First-principles data

Calculations on TlGeSbO6 (space group P312) with r2SCAN yield a conventional cell volume (9 atoms) of 107.3 Å³ and a volume per atom of 11.92 Å³.